Computed values

Calculations on Ti4Co3IrSb4 [P-43m] with HSE06 yield a computed bandgap of 1.13 eV.